First-principles data

Within r²SCAN with HSE06 band edges, a Na-on-Rb antisite defect (Na_Rb) in Rb₂NaHoF₆ [#87] (in the growth that favours it most) is found to have a formation energy for E_F in the middle of the band gap of 0.85 eV.

Within r²SCAN+U, BaWF7 [P21/c] is found to have an electric field gradient V_zz at Ba of -10.1 ×10²¹ V/m², an asymmetry parameter of the electric field gradient at Ba of 0.79, a size of the Ba NMR quadrupolar coupling C_Q of 57.7 MHz, a max. NQR freq. (Ba) of 31.7 MHz, an electric field gradient V_zz at W of 25.8 ×10²¹ V/m² and an asymmetry parameter of the electric field gradient at W of 0.48.

Within optB88-vdW, IrRhAl₂ [#225] is found to have a V/N of 13.8 Å³ per atom.

Within DFT (r2SCAN), BaAg₂Zn₃ [#63] is found to have a ρ of 7.08 g cm⁻³, a decomposition energy ΔE_d (compound minus competing phases) of 34 meV per atom, a cohesive energy of the solid of 2.23 eV atom⁻¹ and a N(E_F) of 0.46 per eV per atom.

Within r²SCAN+rVV10, KInCl₂ [#123] is found to have a ⟨V_Bader⟩(K) of 21.4 Å³, a ⟨V_Bader⟩(In) of 30.6 Å³ and a ⟨V_Bader⟩(Cl) of 35.7 Å³.

Pb(VO)₂(PO₄)₂ [#14] was studied in r²SCAN+U, where its energy above the convex hull equals 0.0 meV per atom, its ρ equals 4.66 g cm⁻³ and its heat of formation with spin-orbit effects included equals -2.382 eV atom⁻¹.

Within hybrid DFT (HSE06), Sr₁₂IrTa₇O₃₂ [#1] is found to have a calculated E_gap of 2.09 eV.

Ag₃Cu₃P₂S₈ [#1] (at 300 K) was studied in DFT (r2SCAN), where its 50% thermal conductivity accumulation frequency at 100 nm grain size equals 28 cm⁻¹ and its 90% thermal conductivity accumulation frequency at 100 nm grain size equals 110 cm⁻¹.

Si–B–Y–O–N glass (29.5 at.% Si, 8.7 at.% B, 3.3 at.% Y, 21 at.% O and 37.4 at.% N) was studied in r²SCAN+rVV10 (remark: a learned potential made the glass), where its mass density equals 2.940 g cm⁻³, its elastic modulus (E) equals 159.396 GPa, its cation coordination number (mean) equals 3.933, its average bond length d_avg equals 1.747 Å and its formation energy equals -1.700 eV atom⁻¹.

SrPd2Si [Cmcm] was studied in DFT (r2SCAN) (remark: elastically unstable), where its C11 equals 118 GPa, its C12 equals 31.1 GPa, its C13 equals 64.9 GPa, its C22 equals 92.7 GPa, its C23 equals 38.9 GPa and its C33 equals 130 GPa.

YSGG (Y₃Sc₂Ga₃O₁₂) [#230] (at 600 K) was studied in DFT (r2SCAN), where its size of cubic forces relative to harmonic forces in per cent for classical thermal motion equals 21 and its percentage of the inverse lifetime of heat-carrying phonons due to four-phonon collisions equals 7.

Cs₂AgPbF₆ [#225] was studied in DFT (r2SCAN), where its mean Bader effective charge Q_B of Cs equals 0.92 e, its mean Bader effective charge Q_B of Ag equals 1.01 e, its mean Bader effective charge Q_B of Pb equals 1.76 e and its mean Bader effective charge Q_B of F equals -0.77 e.

Mg₃CdZnS₃Se₂ [#8] was studied in DFT (LDA) (remark: doubtful: it includes the strain energy of another functional's geometry), where its enthalpy of mixing ΔH_mix from the Cm end members Cd₄ZnS₃Se₂ and Mg₄ZnS₃Se₂ equals 3.587 meV per atom.

The (011̄1) surface plane of Rb₃Bi₂I₆Cl₃ [#164] was studied in r²SCAN+rVV10 (remark: perhaps lowered by a distortion), where its surface energy equals 0.16 J/m².

Within r²SCAN+rVV10, the AuIn₂(111)/ML h-BN junction is found to have a work of separation without relaxation of 0.270 J/m², an interlayer distance of 3.368 Å, a work function Φ of the contact of 4.227 eV and a shift of the vacuum level caused by the 2D overlayer of -0.523 eV.

In2WO6 [P42/mnm] was studied in DFT (r2SCAN), where its vibrational frequency with the highest IR intensity equals 294 cm⁻¹, its infrared intensity I_IR of the strongest IR-active phonon equals 3835 km/mol, its combined IR intensity of all vibrational modes equals 12226 km/mol and its highest polar LO phonon frequency equals 762 cm⁻¹.